Computed values

GaCuPd2 in P4/mmm; AM05; conventional cell volume (4 atoms) 53.96 Å³
Ga2Sb2S in P-6m2; rev-vdW-DF2; volume of the unit cell 152.9 Å³; number of formula units Z 1
AlGa4NAs4 in R3m; PBEsol; unit cell volume (hexagonal axes) 602.3 Å³; number of atoms in the cell 30
In2Ge3N4 in P21/m; r2SCAN; volume of the conventional unit cell 1100 Å³; number of atoms in the cell 72
EuSiF in R-3m; r2SCAN; cell volume V (hexagonal axes) 342.2 Å³; number of atoms in the cell 18
Ag2HfI6 in R-3; PET-OMat-S+D3(BJ) (machine-learned potential); cell volume V (hexagonal axes) 915.0 Å³; number of atoms in the cell 27
TiRh3 in Pm-3m; PBEsol; unit-cell volume 54.82 Å³; number of atoms in the cell 4; volume per atom 13.70 Å³
In2NP in P-4m2; r2SCAN; volume of the unit cell (Z = 1) 80.96 Å³; volume per atom 20.24 Å³
CdCu2Ce2 in C2/m; r2SCAN; volume of the conventional unit cell 465.2 Å³; number of atoms in the cell 20; volume per atom 23.26 Å³
CsAuCdTe2 in Cmme; HSE06; cell volume V (20 atoms) 764.8 Å³
Tc4NbSc in F-43m; r2SCAN; unit cell volume 391.0 Å³; number of atoms in the cell 24
Bi2SnPt3 in Cmcm; r2SCAN+rVV10; cell volume V (24 atoms) 524.2 Å³
CaNiGeH in P4/nmm; PBE; unit cell volume (8 atoms) 124.5 Å³; volume per atom 15.57 Å³
AlCuZr in Imma; PBEsol; unit cell volume 190.3 Å³; number of formula units Z 4
UCs2OCl5 in I4mm; r2SCAN+U; volume of the unit cell (18 atoms) 592.0 Å³; volume per atom 32.89 Å³
YCa2O3 in C2/m; r2SCAN; unit-cell volume 329.3 Å³; number of formula units Z 4